* NiPdGeSi in Pmn2_1: PBEsol cell volume (Z = 2) 111.2 Å³
* TmTe3 in Cmcm: PBE unit cell volume (Z = 4) 500.6 Å³, volume per atom 31.29 Å³
* AlScN2 in P4/mmm: PW91 volume of the conventional unit cell 40.56 Å³, number of formula units Z 1
* Hg3MgTe4 in P-43m: PET-OMat-S (machine-learned potential) cell volume V 290.4 Å³, number of formula units Z 1
* Al2Mg2O5 in C2/m: r2SCAN unit-cell volume (36 atoms) 339.1 Å³, volume per atom 9.420 Å³
* W2GeSi3 in P4mm: BEEF-vdW unit cell volume 84.37 Å³, number of formula units Z 1, volume per atom 14.06 Å³
* β-acetonitrile (C2H3N) in Cmc21: r2SCAN+D3(BJ) volume of the unit cell 228.1 Å³, number of formula units Z 4
* Mg3La2Zn3 in R3m: PET-OMAD-S (machine-learned potential) volume of the unit cell (hexagonal axes) 539.7 Å³, number of formula units Z 3
* NbInO3 in Fd-3m: HSE06 cell volume V 1178 Å³, number of formula units Z 16, volume per atom 14.73 Å³
* InTlP2Se6 in P-1: LDA unit-cell volume 493.6 Å³, number of atoms in the cell 20
* AlMgBa4 in P4/mmm: r2SCAN cell volume (6 atoms) 287.5 Å³, volume per atom 47.92 Å³
* FePt in R-3m: PBEsol unit cell volume (hexagonal axes) 81.15 Å³, number of formula units Z 3, volume per atom 13.52 Å³
* Nb4VGe3 in I4/mcm: r2SCAN cell volume 513.3 Å³, number of atoms in the cell 32
* PdLiCsF6 in P312: SevenNet-0 (machine-learned potential) cell volume (9 atoms) 163.9 Å³, volume per atom 18.21 Å³
* AgP2F12 in P-1: rVV10 volume of the conventional unit cell 187.5 Å³, number of formula units Z 1
* orthorhombic CaCl2 in Pnnm: r2SCAN volume of the unit cell (Z = 2) 168.5 Å³